{"formula": "HfZr3Fe4", "sg": "P4/mmm", "xc": "r2SCAN meta-GGA", "wavelength (dip in reflectance) [nm]": 460, "reflectance (dip in reflectance) [%]": 50}
{"formula": "C6Cl4S4", "sg": "P21/c", "xc": "HSE06+D3(BJ)", "volume [Å³ per atom]": 20.0}
{"formula": "Y2Ru2Ga", "sg": "Immm", "xc": "HISS", "volume [Å³ per atom]": 19.8}
{"formula": "cadmium selenide", "sg": "P63mc", "xc": "r²SCAN+rVV10 and r²SCAN", "remark": "signs depend on the cell's orientation", "piezoelectric stress coefficient (e15) [C/m²]": -0.14, "piezoelectric stress coefficient (e31) [C/m²]": -0.15, "piezoelectric stress coefficient (e33) [C/m²]": 0.29}
{"formula": "NiInF6", "sg": "P-1", "xc": "r²SCAN+U", "electron mass (at 2° from [10−1]) [m_e]": 3.2, "electron mass (at 12° from [111]) [m_e]": 9.9}
{"formula": "HfVS3Te", "sg": "P3m1", "xc": "r²SCAN+rVV10", "density [g/cm³]": 5.550, "mean distance to the nearest neighbour [Å]": 2.511, "lattice constant a [Å]": 3.570, "lattice constant c [Å]": 12.29, "mean distance from the V site to its 3 nearest neighbours [Å]": 2.352}
{"formula": "ScHf3N5", "sg": "Cm", "xc": "r2SCAN meta-GGA", "magnetic moment [μB per atom]": 0.00}
{"formula": "beta-gallium oxide", "sg": "C2/m", "xc": "MACE-MPA-0 (machine-learned potential)", "formation energy [eV per atom]": -2.02, "experimental value": "formation enthalpy = -260.3 kcal/mol (β, 298 K)"}
{"formula": "Rb2KZnF6", "sg": "I4/m", "xc": "r2SCAN meta-GGA", "absorption of a small sphere in water (400 to 700 nm) [μm²/μm³]": 12, "absorption of a small sphere in water (700 to 1350 nm) [μm²/μm³]": 4.4}
{"formula": "Sr2ZnHfS5", "sg": "Cmc21", "xc": "r2SCAN meta-GGA", "electron Frohlich coupling": 2.27, "electron polaron binding [meV]": 68, "electron polaron mass [m_e]": 0.96, "hole Frohlich coupling": 2.61, "hole polaron binding [meV]": 79, "hole polaron mass [m_e]": 1.5}
{"formula": "Ba2OPo", "sg": "P4/nmm", "xc": "HSE06 hybrid DFT", "electron effective mass [electron masses]": 0.35}
{"formula": "1T-titanium diselenide", "case": "isolated Al solute atom", "xc": "r²SCAN+rVV10", "remark": "it replaces Ti", "heat of solution at saturation [eV]": 0.50, "change of volume [Å³ per solute atom]": 0.9}